- PdAgF3 [P2_1/m]: r²SCAN shifted to the HSE06 gap refractive index at 589 nm in a direction 45° from the a axis 1.98, n (E ∥ b, λ = 589 nm) 2.14, n at 589 nm along the indicatrix axis 38° from the crystallographic c axis 2.20
- BaAuScS3 [P21/m]: r2SCAN meta-GGA bulk modulus B 58 GPa
- Cu2SiS3 [Cmc21], (010) surface, ending in Cu2SiS3 over Cu2SiS3: r2SCAN meta-GGA surface formation energy 0.40 J m⁻²
- ZnSiS3 [R-3]: r²SCAN+D3(BJ) lowest zone-center optical phonon frequency (negative if imaginary) 55.12 cm-1